Crystal & Space group & Theory & Theoretical nonpolar reference bandgap [eV] \\
\hline
rhombohedral ZnSe & R3m, no. 160 & DFT (r2SCAN) & 0.84 \\
rhombohedral Zn$_{3}$Al$_{2}$S$_{6}$ & R3, no. 146 & DFT (r2SCAN) & 2.18 \\
triclinic TaTeO$_{5}$ & P1, no. 1 & DFT (r2SCAN) & 1.47 \\
monoclinic Tl$_{2}$ZnI$_{4}$ & P2$_{1}$, no. 4 & r2SCAN+rVV10 & 3.08 \\